Calculated properties

With HSE, we obtain for In2TeO6 (space group P42/mnm) a net magnetic moment per formula unit of 0.00 μB. With r²SCAN, we obtain for intermetallic Ni5PdAl2 (space group I4/mmm) (remark: another spin order may be lower) a total magnetic moment of 1.76 μB/formula unit.